Simulation summary

## Cu2CdSiS2Se2 (space group C2)
LDA results
calculated E_g: 0.49 eV

## triclinic PtSi₃P₂ (space group P1, #1)
an optimally tuned hybrid with spin-orbit coupling results
calculated E_g: 0.86 eV

## orthorhombic Ta₃P₄ (space group Imm2, #44)
r²SCAN results
calculated E_g: 0.00 eV

## tetragonal NiIrSi (space group P4/nmm, #129)
HSEsol results
calculated E_g: 0.00 eV